Within r²SCAN+U, AlMnYO5 in #55 (evaluated at temperature T = 600 K) is found to have a lattice thermal conductivity along the a axis within a single 100 nm grain of 3.9 W/(m K), a κL ∥ b (within one 100 nm grain) of 6.0 W/(m K) and a κL along c in a single 100 nm grain of 5.7 W/(m K).

Within r2SCAN, Cu3SrS3 in #176 is found to have a DOS at the Fermi level of 0.34 per eV per atom.

La3Ni8Cu in R3m was studied in r2SCAN, where its ΔHf equals -0.21 eV atom⁻¹.

Within HSE06 + spin-orbit coupling, electrons in SrBi2O4 in C2/m is found to have a S (600 K, doping 1e+18 cm⁻³) of -602 μV/K, a S (600 K, doping 1e+19 cm⁻³) of -404 μV/K, a S (600 K, doping 1e+20 cm⁻³) of -208 μV/K and a S (600 K, doping 1e+21 cm⁻³) of -53 μV/K.

cadmium metaniobate in #12 was studied in r2SCAN, where its median optical transition energy equals 7.632 eV.

Within r2SCAN, Hg2TeO5 in #33 is found to have a ΔHf of -0.74 eV atom⁻¹.

Within r2SCAN, K2ThTe3O12 in Pnma is found to have a conduction-band effective mass of 0.55 m_e.

A neutral Au vacancy in PtAu in P4/nmm (36-atom cell) was studied in LDA, where its density of states N(E) averaged over approximately EF ± 0.4 eV equals 0.926 states/eV per atom.

Within PBEsol, Bi4RuMn in #10 (remark: not the ground state) is found to have a lowest q = 0 optical phonon frequency ν_opt (minus sign if imaginary) of 49.06 cm⁻¹.

A substitutional Ag impurity at the Zr site (AgZr) in ferroelectric orthorhombic zirconia was studied in HSE06, where its 0–0 transition energy for electron capture starting from charge state -2 equals 2.84 eV, its reorganisation energy λ for electron capture by a centre of charge -2 equals 1.11 eV, its mean phonon energy of the q → q − 1 electron-capture transition with q = -2 equals 65 meV, its lower bound to the Huang-Rhys S factor for electron capture at a centre in charge state -2 equals 16.9, its configuration-coordinate crossing-point barrier for electron capture by the -2 charge state equals 0.68 eV and its emission peak energy for radiative electron capture in charge state -2 equals 1.73 eV.

ZnPtPdZr in #216 was studied in r2SCAN, where its Im ε_inter at ħω = 0.5 eV equals 94, its Im ε_inter at ħω = 0.75 eV equals 104, its Im ε_inter at ħω = 1 eV equals 32, its Im ε_inter at ħω = 1.25 eV equals 11, its Im ε_inter at ħω = 1.5 eV equals 6.4 and its Im ε_inter at ħω = 2 eV equals 7.9.

Within HSE06, Y4N2Se2S in #12 is found to have a calculated electronic band gap of 2.38 eV.

Within HSE06 + spin-orbit coupling, electron carriers in Cu2Y2O2SeS in #99 is found to have a S (300 K, doping 1e+18 cm⁻³) of -359 μV/K, a S (300 K, doping 1e+19 cm⁻³) of -174 μV/K and a S (300 K, doping 1e+20 cm⁻³) of -54 μV/K.

NaInPO4F in #15 was studied in HSE06, where its calculated electronic band gap equals 5.38 eV.

Hf4ZnS8 in #216 was studied in r²SCAN+rVV10, where its calculated electronic band gap equals 0.00 eV.

Cr2YC2 in #70 was studied in r2SCAN, where its average imaginary part of the interband relative permittivity (800–2500 nm) equals 33.

Within HSE06 + spin-orbit coupling, Pt2Li5H9 in #140 is found to have an intrinsic Saa(600 K) of -350 μV/K, an intrinsic Saa(900 K) of -245 μV/K, an intrinsic Seebeck coefficient along the c axis at 600 K of -379 μV/K and an intrinsic Seebeck coefficient along the c axis at 900 K of -293 μV/K.

Al4Zn3Sr2Si in #115 was studied in r2SCAN, where its reflectivity for light of wavelength 450 nm equals 58 %, its reflectivity for light of wavelength 550 nm equals 55 %, its reflectivity for light of wavelength 633 nm equals 57 % and its reflectivity for light of wavelength 650 nm equals 56 %.

C26H36CoN2O14 in #2 was studied in r²SCAN+rVV10, where its ΔHf equals -0.47 eV atom⁻¹.

Within r2SCAN, La2Ir2O7 in Fd-3m is found to have a calculated density of 8.90 g/cm^3, an E_compound − E_competing phases of 22 meV per atom, a cohesive energy of 6.02 eV atom⁻¹ and a DOS at the Fermi level of 0.38 per eV per atom.

Y8GeAs3Te3 in #166 was studied in r²SCAN+rVV10, where its abs(CQ) for As equals 13.1 MHz, its frequency of the uppermost As NQR line equals 6.72 MHz, its zz component of the Te electric-field-gradient tensor in its principal axis system equals -3.14 ×10²¹ V/m² and its Te-site field-gradient asymmetry parameter equals 0.30.

Within r²SCAN+rVV10 with HSE06 band edges, R-3m Sr3V2O8(01-12) on R-3m CaCN2(01-12) is found to have a VBO (Sr3V2O8 relative to CaCN2) of -1.87 eV and a CBO (Sr3V2O8 relative to CaCN2) of -1.49 eV.

A (100) slab of IrZrBa in #129 (7.0 Å slab) was studied in PBEsol, where its surface energy equals 1.16 J/m².

Zn3Au2Sr in #191 was studied in r2SCAN, where its 5d orbital population per Au atom (occupied states) equals 9.8, its DOS-weighted average of E − EF over occupied Au 5d states equals -4.98 eV, its 3d orbital population per Zn atom (occupied states) equals 10 and its DOS-weighted average of E − EF over occupied Zn 3d states equals -7.65 eV.